DFT (r2SCAN) gives LaHg3Al in I4mm an a of 4.631 Å, a cell length c of 11.25 Å, a volumetric mass density of 10.56 g/cm^3, a mean nearest-neighbour (NN) spacing of 2.776 Å, a shortest La–neighbor distance in the first coordination shell of 3.478 Å and a d_max from La to its first coordination shell of 3.739 Å.

DFT (r2SCAN) predicts that Zn2OS in I-42d (remark: signs depend on the cell's orientation) has an ionic Pockels coefficient r41 of -0.14 pm/V and an ionic Pockels coefficient r63 of -0.08 pm/V.

MS-PBEl predicts that Ca2AgIn5 in I4/mmm has an electronic density of states near the Fermi level (within about 0.4 eV) of 0.454 states/eV per atom.

hybrid DFT (HSE06) gives C20H40N4P2 in P-1 a computed min. direct gap of 3.78 eV and a computed SOC-corrected band gap of 3.78 eV.

r2SCAN with HSE06 band edges gives a vanadium vacancy in V2O5 in Cc (site 4a at 0 0.13 0) a zero-phonon line energy E_ZPL for capture of an electron by the defect with charge +3 of 1.56 eV, a lattice relaxation energy for electron capture by the +3 charge state of 0.83 eV, a classical barrier for nonradiative electron capture in the +3 charge state of 0.16 eV and a vertical emission energy for radiative electron capture by the +3 state of 0.74 eV.

DFT-PBEsol predicts that Sc5YN6 in P2/m has a G_VRH of 154.6 GPa, a VRH Young's modulus of 369.7 GPa, a VRH Poisson's ratio of 0.196, a longitudinal acoustic velocity (polycrystalline average) of 9.327 km s⁻¹, a transverse acoustic velocity vT in polycrystalline form of 5.736 km s⁻¹ and a Debye temperature ΘD from the average sound velocity of 829.8 K.

DFT (r2SCAN) predicts that LaPt2Sn2 in P4/nmm has an electronic density of states near the Fermi level (within about 0.2 eV) of 0.496 states/eV per atom.

DFT (r2SCAN) predicts that Sr3Ca12Zn in P4/mmm has an unscreened free-electron (Drude) plasma energy of 2.83 eV, a lowest principal unscreened plasma frequency of 2.55 eV, a position of the lowest plasmon resonance of 4.26 eV, an above-plasmon transparency window width of 0.00 eV, a localized surface plasmon resonance quality factor −ε1/ε2 at 633 nm of 2.0 and an absorptance averaged over the solar spectrum in the opaque limit of 27 %.

DFT (r2SCAN) gives cobalt blue (CoAl2O4) a modulus of rigidity (G) of 99 GPa and a Young's modulus of 256 GPa. As measured, it has a Young's modulus of 285 GPa (ceramic, 298 K, extrapolated to zero porosity).

r2SCAN shifted to the HSE06 gap gives Li2ScPuS4 in P2/m a n∞ of 2.55, an ε∞ of 6.51, an optical constant n at 589 nm of 2.83, a long-wavelength birefringence of 0.316, a Δn(589 nm) of 0.632 and an optical absorption edge at 1 μm⁻¹ (direct transitions only) of 1.67 eV.

DFT (r2SCAN) gives Rb2BaNp2O7 in I4/mmm a volumetric mass density of 6.86 g/cm^3.

DFT (r2SCAN) gives Ta3VCr7Al in P3m1 a spectral reflectance R(λ) at 450 nm of 62 %, a spectral reflectance R(λ) at 550 nm of 60 %, a spectral reflectance R(λ) at 633 nm of 59 % and a spectral reflectance R(λ) at 650 nm of 59 %.

r2SCAN+rVV10 with HSE06 band edges gives C at the O position in Sn2(SO4)3 in P-1 (site 2i at 0.31 0.77 0.03, in the growth that favours it most) (remark: further charges may be stable) a formation energy (EF = Eg/2) of 4.59 eV.

BEEF-vdW gives Co8Li3ZnGe4 in I4/mmm an electronic density of states near the Fermi level (within about 0.4 eV) of 0.619 states/eV per atom.

DFT (r2SCAN) predicts that InGa in P2_1/m has a bulk modulus of 49 GPa.

hybrid DFT (HSE06) gives the complex formed by Mg at the Ga position and N at the P position in 3C-GaP a pairing energy for Fermi energy at the valence band edge (> 0 is attractive) of 0.77 eV, a pairing energy for Fermi energy at mid-gap (> 0 is attractive) of 0.77 eV, a pairing energy for Fermi energy at the conduction band edge (> 0 is attractive) of 0.77 eV and a pairing energy for neutral pair from neutral constituents (> 0 is attractive) of 0.77 eV.